Simulation summary

| Compound | Symmetry | Method | Volume per atom [Å^3/atom] |
|---|---|---|---|
| MnPaAsO | P4/nmm | r2SCAN | 16.1 |
| Y2NiP | Amm2 | r2SCAN | 20.3 |